Calculated properties

Ru3Ba6O12Cl2 (P-3m1, trigonal) / hybrid DFT (HSE06) / calculated direct band gap: 1.85 eV
ordoñezite (zinc antimonate), hole carriers / HSE06 + spin-orbit coupling / thermopower at 600 K for a doping level of 1e+18 cm⁻³: 797 μV/K / thermopower at 600 K for a doping level of 1e+19 cm⁻³: 599 μV/K / thermopower at 600 K for a doping level of 1e+20 cm⁻³: 401 μV/K / thermopower at 600 K for a doping level of 1e+21 cm⁻³: 205 μV/K
IrFe2 (I4/mmm, tetragonal), (105) facet / DFT (r2SCAN) / electron work function: 4.4 eV
V4Co2N (Fd-3m), neutral Co vacancy, Co-rich / DFT (r2SCAN) / defect formation enthalpy ΔHf: 1.3 eV
C14 Laves phase Os2Gd / DFT (r2SCAN) / C11: 285 GPa / C12: 195 GPa / C13: 178 GPa / C33: 277 GPa / C44: 53.3 GPa
MoMnCo2 (P4/mmm) / r2SCAN + spin-orbit coupling / local orbital moment on Co for spin quantisation along the c axis: 0.050 Bohr magnetons / Mo orbital magnetic moment (spin quantization axis along a): -0.019 Bohr magnetons / Co orbital magnetic moment (spin quantization axis along a): 0.050 Bohr magnetons
MgMn2S4 (P2/m) / r2SCAN shifted to the HSE06 gap / refractive index in the long-wavelength limit: 3.20 / high-frequency relative permittivity: 10.2 / refractive index at 589 nm: 3.51 / long-wavelength birefringence: 0.484 / birefringence Δn at 589 nm: 0.955 / energy at which direct absorption first reaches 1 per micrometre: 1.48 eV
PuLaBr6 (R-3, rhombohedral) / hybrid DFT (HSE06) / calculated direct band gap: 3.43 eV
Ga5Au13 (Pm, monoclinic) / DFT (r2SCAN) / plasma energy ħω_p: 5.62 eV / vF,rms: 9.46 ×10⁵ m/s / λ × ρ0: 15.7 ×10⁻¹⁶ Ω m² / minimum plasma energy ħω_p: 4.90 eV / maximum plasma energy ħω_p: 6.13 eV / ρλ product along the best axis: 14.5 ×10⁻¹⁶ Ω m²
α-Bi2Rh / r2SCAN+rVV10 / total magnetic moment per atom: 0.0 μ_B/atom
Cu4Ba2Te4O11Cl4 (P-1, triclinic) / r2SCAN+U / barium 5p occupation number per atom: 6.0 / centre of gravity of the occupied Ba 5p states with respect to the top of the valence band: -11.47 eV / copper 3d occupation number per atom: 9.5 / centre of gravity of the occupied Cu 3d states with respect to the top of the valence band: -2.64 eV / tellurium 5s occupation number per atom: 1.4 / centre of gravity of the occupied Te 5s states with respect to the top of the valence band: -9.21 eV
Cu3YB2 (P6/mmm, hexagonal) / PET-OMat-S (machine-learned potential) (remark: without LO-TO splitting) / highest phonon wavenumber at q = 0 (without LO–TO splitting): 410 1/cm
RbLiZn2O3 (P42/mnm) / hybrid DFT (HSE06) / calculated electronic band gap: 3.6 eV
Cs2CeBr4Cl2 (C2/m), at 300 K / r2SCAN+rVV10 / a-axis lattice thermal conductivity: 0.35 W m-1 K-1 / κph ∥ b: 0.35 W m-1 K-1 / c-axis lattice thermal conductivity: 0.30 W m-1 K-1
RbAc2NpO6(O2) (P2/m) / DFT (r2SCAN) / electron effective mass along a: 2.0 m₀
Cu2Ru (P-3m1, trigonal) / HISS / frequency of the lowest Γ-point optical mode (negative values denote imaginary frequencies): 101.7 1/cm